Simulation summary

Task: estimate the SCAN result for TaAl₂Cu (P4/mmm, no. 123).
Answer: conventional cell volume (Z = 1) 57.73 Å³